[a learned potential, quasi-harmonic to first order, on a structure that the potential relaxed and DFT didn't] AlSb in F-43m: thermal expansion along c at 300 K by a learned potential = 4.3 10⁻⁶/K; vs measured: linear thermal expansion coefficient = 4.2 10⁻⁶/K (sphalerite, 300 K)
[a learned potential, quasi-harmonic to first order, on a structure that the potential relaxed and DFT didn't] GeIrTi in Pnma: thermal expansion along c at 300 K by a learned potential = 12.2 10⁻⁶/K
[a learned potential, quasi-harmonic to first order, on a structure that the potential relaxed and DFT didn't] Sc2CoCu in Fm-3m: thermal expansion along c at 300 K by a learned potential = 10.8 10⁻⁶/K